We ran r²SCAN on IrThSb in No. 216 and found that its theoretical density is 11.86 g cm⁻³, its energy relative to competing phases is -49 meV/atom and its E_coh is 6.26 eV/atom. We ran rev-vdW-DF2 on SiS2 (silicon disulfide) in No. 152 and found that its theoretical density is 2.40 g cm⁻³ and its energy relative to competing phases is 109 meV/atom. When SiS2 (orthorhombic, Ibam) is measured, the density is 2.02 g/cm³. We ran GGA-PBEsol on SnGaSrH in No. 156 (remark: without LO-TO splitting) and found that its highest-frequency Γ mode without LO–TO splitting is 1191 1/cm. We ran DFT-LDA on Cs2GeH6 in No. 225 (remark: without LO-TO splitting) and found that its highest-frequency Γ mode without LO–TO splitting is 1717 1/cm. When Cd3Li6As4 in No. 111 is calculated with r²SCAN, the theoretical density is 4.67 g cm⁻³, the energy relative to competing phases is 152 meV/atom and the E_coh is 2.37 eV/atom. When Hg5ZrMg3 in No. 107 is calculated with r2SCAN+rVV10, the formation energy per atom is -0.22 eV/atom. We ran DFT-LDA on osarsite (OsAsS) in No. 14 and found that its mean atomic volume is 15.8 A^3/atom. We ran PBE+D3(BJ) on a sheet of Sc2SeTe2 (remark: doubtful) and found that its electron affinity (EA) is 4.74 eV. When RbFeO5S in No. 4 is calculated with r²SCAN, the mean atomic volume is 17.2 A^3/atom. When SbPTe3 in No. 160 is calculated with r2SCAN+rVV10, the net magnetic moment μ is 0.00 Bohr magnetons per atom. We ran LAK on Zn2Mg2KP3 in No. 166 and found that its theoretical band gap is 1.78 eV. We ran HSE on TbBS3 in No. 176 (remark: 4f levels left out) and found that its theoretical minimum direct energy gap is 2.86 eV. When Si2CSn in No. 42 (ε_[001] = +1%, uniaxial) is calculated with GGA-PBE, the mean atomic volume is 19.1 A^3/atom. When a free-standing 2D crystal of 2H-tungsten telluride (1-layer) is calculated with DFT-LDA, the cleavage energy is 0.24 J/m^2. When the point defect Si_{Al} in ordered Al0.25Ga0.75P in No. 215 (sublattice concentration 1/4) is calculated with PET-OMat-S+D3(BJ) (machine-learned potential), the substitution energy is 0.93 eV. When Na2O2 (sodium peroxide) in No. 189 is calculated with a calculation of effective masses (r2SCAN on HSE06's structure, without spin-orbit coupling), the lowest hole effective mass in any crystal direction is 2.20 m_0, the maximum eigenvalue of the hole effective-mass tensor is 5.23 m_0, the splitting between the top two valence bands at the VBM is 0.00 eV, the minimum energy separation to the next conduction band for states near the CBM is 0.61 eV and the minimum splitting between the top two valence bands near the VBM is 0.00 eV. We ran r²SCAN on CaNiAl4 in Cmcm and found that its formation energy per atom is -0.43 eV/atom. When Cr3Zr4N7 in No. 12 is calculated with SevenNet-l3i5 (machine-learned potential), the mean atomic volume is 10.9 A^3/atom. We ran the free ion's multiplets on EuMoO4Cl in P-1 and found that its free-ion μ_eff of the f ion at room temperature is 3.1 μB. When Fe2Co4AlSi in P4/mmm (double counting: fixed, kelvin: 600) is calculated with PBEsol+DMFT at 600 K with a fixed double counting, the relative DMFT spectral weight of the magnetic ions at the poorer gap edge (taken as 0 for no gap or a gap set by a wide band) is 0.0 %. When VTaHgO6 in No. 8 is calculated with r2SCAN+D4, the mean atomic volume is 12.8 A^3/atom. When Cs4H3F in No. 221 is calculated with GGA-PBEsol, the mean atomic volume is 29.0 A^3/atom. We ran r2SCAN, for the best-conducting or the mean polarisation on Lu4Se5 in No. 87 and found that its energy of the lowest-lying plasmon mode for the most conducting or the mean polarization is 1.81 eV. We ran r2SCANh on LiNbMoO6 in P21 and found that its theoretical minimum direct energy gap is 3.52 eV and its theoretical density is 4.63 g cm⁻³. We ran r²SCAN on GdSr2SbO6 in No. 14 and found that its theoretical density is 6.37 g cm⁻³, its energy relative to competing phases is -56 meV/atom and its E_coh is 5.61 eV/atom. When GdSr2SbO6 (tetragonal) is measured, the density is 6.42 g/cm³. When FeTaO4 (iron(III) tantalate) in No. 109 (element: Fe) is calculated with r2SCAN+U+V (U and V by linear response), the band gap calculated with r²SCAN+U+V is 3.63 eV. When Li2NaAs in No. 225 is calculated with GGA-PBEsol, the lowest Γ-point phonon frequency excluding acoustic modes (imaginary reported as negative) is 154.5 1/cm, the direction-averaged optical dielectric constant is 7.936, the average lattice thermal conductivity at room temperature is 4.631 W/(m·K), the direction-averaged lattice contribution to the thermal conductivity at room temperature with every element isotopically pure is 4.721 W/(m·K), the static refractive index n(0) averaged over directions is 2.817 and the Δn (n_e − n_o) is 0.000. We ran PBEsol on SiC: 4H-SiC with 3 C and 1 H added, and 1 Si removed, in charge state +1, structure 75eabe and found that its energy relative to the starting structure is -9.58 eV. We ran r²SCAN on ZrSrBaO4 in No. 107 and found that its theoretical density is 5.56 g cm⁻³, its energy relative to competing phases is 48 meV/atom and its E_coh is 6.35 eV/atom. When WSe2 (tungsten diselenide) in No. 190 is calculated with optB86b-vdW, the barrier height for layer gliding is 0.19 meV Å⁻² and the interlayer sliding barrier (at the harder gap if there are two) is 0.19 meV Å⁻². When AcAuO2 in No. 166 is calculated with r2SCAN+rVV10, the net magnetic moment μ is 0.00 Bohr magnetons per atom. We ran Boltzmann equation in PET-MAD, on a structure that the potential relaxed and DFT didn't on RbLiPtF6 in P-31c (temperature: 300) and found that its wave-like tunneling fraction of κ_L at room temperature from the Boltzmann transport equation with a machine learning potential is 17 %, its proportion of heat-carrying phonon scattering due to 4-phonon interactions at room temperature (Peierls-Boltzmann equation, machine-learning force field) is 17 % and its phonon MFP at 50% of cumulative κ_L at room temperature from the Boltzmann transport equation with an MLIP is 10.0 nm.